Computed values

When strontium hafnate (101) on zinc gallium selenide (001) is calculated with r2SCAN+rVV10, the interface separation energy is 1.49 J/m2, the shortest distance across the interface is 1.93 angstrom and the dipole potential step across the interface is -1.54 eV.